{"formula": "Co8LaY3", "sg": "R3m, rhombohedral", "xc": "r2SCAN + spin-orbit coupling", "magnetization due to electron spin [T]": 0.49}